Computed values

* Pd5Cu2Ag (space group I4/mmm): DFT-r2SCAN unscreened plasma frequency 6.01 eV, rms Fermi velocity ⟨v_F²⟩^(1/2) 5.53 ×10⁵ m/s, ρλ 8.66 ×10⁻¹⁶ Ω m², lowest free-carrier plasma energy 5.49 eV, largest intraband plasma frequency 6.25 eV, resistivity × MFP along the best axis 7.98 ×10⁻¹⁶ Ω m²
* Hf3Ti3CN2 (space group P31m): DFT-r2SCAN theoretical density 9.301 g/cm^3, mean nearest-neighbor separation 2.162 Å, cell length a 5.440 Å, length of lattice vector c 5.010 Å, mean Hf-site bond distance (CN = 3) 2.240 Å
* RhCuAl2 (space group Cmme): DFT-r2SCAN average Rh Bader charge -2.88 e, average Cu Bader charge -0.82 e, average Al Bader charge 1.85 e
* RhSn2 (space group I4/mcm), hafnium substituting for rhodium (Hf_Rh), 1 in every 8 substituted: DFT-r2SCAN electronic density of states near the Fermi level (within about 0.4 eV) 0.389 states/eV per atom
* CaNiCu11 (space group C2/m): DFT-r2SCAN formation energy 0.0 eV per atom
* CoPd5 (space group R32), (0001) biaxial strain, ε∥ = -3%, ε⊥ = 0: DFT-PBEsol electronic density of states near the Fermi level (within about 0.2 eV) 1.207 states/eV per atom, spin polarization around the Fermi energy -60.80 %, maximum site-projected spin moment 2.203 μB, energy relative to the unstrained structure 42.15 meV/atom, average in-plane normal stress (+ tensile, − compressive) -17.55 GPa
* InGaSb2 (space group I-42d), holes: r2SCAN + SOC (remark: The undoped crystal's own electrons and holes change the coefficient by 10 μV/K or more up to 10¹⁸ per cm³ at 300 K, up to 10¹⁹ at 600 K and up to 10¹⁹ at 900 K, and the second set's often at heavier doping and lower temperature too. Those values, of which some even have their sign reversed, hang on the gap, and on giving electrons and holes the same relaxation time. r2SCAN usually makes a gap too narrow. HSE06 gives these bands a gap of 0.39 eV) thermopower at 600 K for a doping level of 1e+18 cm⁻³ -24 μV/K, thermopower at 600 K for a doping level of 1e+19 cm⁻³ 240 μV/K, thermopower at 600 K for a doping level of 1e+20 cm⁻³ 128 μV/K
* Ga in Al at 600 K: DFT-r2SCAN grain-boundary segregation free energy ΔG_seg -0.241 eV, minimum segregation energy -0.300 eV, volume change per solute atom 0.991 Å³
* La2NiRh3Ga4 (space group P-4m2): DFT-r2SCAN number of 5d electrons per lanthanum atom in filled states 2.0, EF-referenced center of mass of the occupied La 5d partial DOS -2.74 eV, number of 4f electrons per lanthanum atom in filled states 0.2, EF-referenced center of mass of the occupied La 4f partial DOS -1.85 eV, number of 3d electrons per nickel atom in filled states 8.9, EF-referenced center of mass of the occupied Ni 3d partial DOS -1.94 eV
* La8CoRhAu2 (space group P2/m): DFT-r2SCAN Vzz at the Co nucleus 14.3 ×10²¹ V/m², η of the EFG at Co 0.04, magnitude of the Co quadrupole coupling constant 145 MHz, highest NQR transition frequency for Co 31.1 MHz, Vzz at the Rh nucleus 21.0 ×10²¹ V/m², η of the EFG at Rh 0.54
* rhombohedral LaAlO3 (11-20)/cubic CuCl (110): r2SCAN+rVV10 interface separation energy 1.06 J/m^2, minimum interfacial distance 1.86 Å, interface dipole -0.376 eV
* TaVP (space group P-62m): DFT-r2SCAN imaginary part of the interband dielectric function at 3 eV 21, imaginary part of the interband dielectric function at 5 eV 9.8
* EuPt2Si2 (space group P4/nmm): DFT-r2SCAN elastic tensor component C11 212 GPa, elastic tensor component C12 72.0 GPa, elastic tensor component C13 123 GPa, elastic tensor component C33 213 GPa, elastic tensor component C44 68.7 GPa, elastic tensor component C66 11.2 GPa
* Y6Bi3As2Te (space group C2/m): r2SCAN+rVV10 total DOS at the Fermi energy calculated with SOC 0.22 per eV per atom
* CsKUCl6 (space group P-31c): r2SCAN+U magnitude of the spin contribution to the uranium magnetic moment in the presence of SOC 1.77 μB, net spin moment with SOC 1.90 μB per formula unit
* h-BN (space group P6_3/mmc), magnesium-magnesium pair (Mg_B–Mg_B): DFT-HSE06 (remark: Mg_B–Mg_B can rearrange into a lower defect) metastable acceptor ionization energy (0/-) 3.06 eV, metastable Ec − ε(0/-) 2.50 eV, metastable ε(-/2-) − Ev 2.94 eV, metastable Ec − ε(-/2-) 2.61 eV
* HfS2 (space group R-3m): r2SCAN + SOC (remark: The undoped crystal's own electrons and holes change the coefficient by 10 μV/K or more up to 10¹⁸ per cm³ at 900 K, and the second set's often at heavier doping and lower temperature too. Those values hang on the gap, and on giving electrons and holes the same relaxation time. r2SCAN usually makes a gap too narrow. HSE06 gives these bands a gap of 1.75 eV) σ/τ at zero doping and T = 600 K 7.8e-05 ×10¹⁸ per Ω m s, σ/τ at zero doping and T = 900 K 0.0082 ×10¹⁸ per Ω m s
* YSc2In3Se6 (space group C2/m): r2SCAN+rVV10 average Y Bader charge 1.93 e, average Sc Bader charge 1.78 e, average In Bader charge 0.65 e, average Se Bader charge -1.24 e
* Ba2PdIrO6 (space group C2/m), 193Ir Mössbauer spectrum: DFT-r2SCAN chemical isomer shift of Ir relative to iridium metal -0.53 mm/s
* Li2HgSiSe3Te (space group Cc): rVV10 direction-averaged hole mass mh (harmonic mean) 0.576 m_0
* AlNb4Te4Se4 (space group F-43m): r2SCAN+rVV10 shifted to the HSE06 gap refractive index extrapolated to infinite wavelength 3.56, optical permittivity ε_opt 12.7, RI at 589 nm 3.14, optical absorption edge at 1 μm⁻¹ (direct transitions only) 1.09 eV, calculated offset of the absorption onset above the band gap 0.19 eV, optical absorption edge at 10 μm⁻¹ (direct transitions only) 1.18 eV
* Pt3Rh2Se10 (space group P-3m1): r2SCAN+rVV10 K0 55 GPa
* orthorhombic Ba5Sb4 (100)/matlockite-type BaHBr (001), lattice match 2: r2SCAN+rVV10 interface separation energy 0.447 J/m^2, minimum interfacial distance 3.40 Å, interface dipole 0.412 eV
* Ni2VAl (space group Fm-3m): DFT-r2SCAN mean Ni on-site force constant 66 N/m, mean V on-site force constant 163 N/m, mean Al on-site force constant 163 N/m
* HfTi2Pt9 (space group P4/mmm): DFT-r2SCAN bare intraband plasma frequency ħω_p 2.02 eV, lowest principal unscreened plasma frequency 1.75 eV, percentage of solar radiation absorbed by an opaque slab 41 %, T_lum (film thickness 10 nm) 9 %, width of the hyperbolic region 0.00 eV, average interband contribution to Im(ε) in the 800–2500 nm range 26
* In2Sb2Se3Te3 (space group P1), sheet, 1 layer: HISS electronic density of states near the Fermi level (within about 0.2 eV) 0.253 states/eV per atom
* α-Zn2V2O7 (space group C2/c), zinc antisite on the vanadium site (Zn_V), in the growth regime where the defect forms most readily: r2SCAN with HSE06 band edges (remark: further charges may be stable) formation energy at the VBM for charge state +3 1.38 eV, formation energy at the VBM for charge state +2 1.32 eV, formation energy at the VBM for charge state +1 2.88 eV, formation energy at the VBM for charge state 0 4.63 eV, formation energy at the VBM for charge state -1 6.80 eV, formation energy at the VBM for charge state -2 8.96 eV
* Y12Ni5Ga (space group Immm): DFT-r2SCAN Vzz at the Ga nucleus 2.46 ×10²¹ V/m², η of the EFG at Ga 0.05, magnitude of the Ga quadrupole coupling constant 10.2 MHz, highest NQR transition frequency for Ga 5.09 MHz
* YMn2Si2C (space group P4/mmm): DFT-r2SCAN Vzz at the Y nucleus -5.00 ×10²¹ V/m², η of the EFG at Y 0.32, Vzz at the Mn nucleus -4.86 ×10²¹ V/m², η of the EFG at Mn 0.57, magnitude of the Mn quadrupole coupling constant 38.7 MHz, highest NQR transition frequency for Mn 11.0 MHz
* CaV4O6 (space group P21/m): r2SCAN+U conduction-band effective mass at 26° from the c axis 1.6 m_0, electron effective mass along the b axis 2.7 m_0
* YNi2Al10 (space group Cmcm): DFT-r2SCAN average Bader volume of Y 15.8 Å³, average Bader volume of Ni 22.5 Å³, average Bader volume of Al 14.1 Å³
* GaAl4Sb5 (space group Imm2), antimony antisite on the aluminum site (Sb_Al), 4d site at (0, 0.4, 0.0): r2SCAN+rVV10 with HSE06 band edges ε(2+/+) − Ev 0.43 eV, Ec − ε(2+/+) 1.17 eV, ε(+/0) − Ev 0.86 eV, donor ionization energy (+/0) 0.74 eV, acceptor ionization energy (0/-) 1.51 eV, Ec − ε(0/-) 0.09 eV